Simulation summary

trigonal CuInSSe [P3m1]; PET-OMAD-S (machine-learned potential); conventional cell volume (4 atoms): 90.26 Å³